Calculated properties

With r²SCAN+rVV10, we obtain for Fm-3m Pt(111) on P-62m Pt2Ge(11-21) a separation work of 3.56 J m-2, a shortest interfacial contact distance of 2.40 Å and a contact potential difference Φ(Pt) − Φ(Pt2Ge) of 0.541 eV.